Computed values

LDA run on cubic Mn2 Mo1 Si1 (Fm-3m, No. 225) finished: volume of the unit cell = 184.9 Å³, number of atoms in the cell = 16, volume per atom = 11.55 Å³
PET-OMat-S (machine-learned potential) run on tetragonal Fe2 Mn1 Ni5 (I4/mmm, No. 139) finished: volume of the unit cell = 179.8 Å³, number of formula units Z = 2
r2SCAN run on cubic Hg1 W3 (Pm-3n, No. 223) finished: volume of the unit cell = 133.3 Å³, number of formula units Z = 2
PET-OMat-S (machine-learned potential) run on rhombohedral Bi1 Sn1 (R-3m, No. 166) finished: volume of the unit cell (hexagonal axes) = 180.3 Å³, number of atoms in the cell = 6
r2SCAN run on orthorhombic Sc2 Se1 Si1 (Cmcm, No. 63) finished: volume of the unit cell (Z = 4) = 306.6 Å³
HSE06 run on rhombohedral Ag1 Cu3 In1 Mg1 (R3m, No. 160) finished: volume of the unit cell (hexagonal axes) = 287.5 Å³, number of atoms in the cell = 18
PBE run on thortveitite-type cadmium pyroarsenate finished: volume of the unit cell (22 atoms) = 317.2 Å³
rev-vdW-DF2 run on Sn4SSe3 (Pmm2) finished: volume of the unit cell = 209.1 Å³, number of atoms in the cell = 8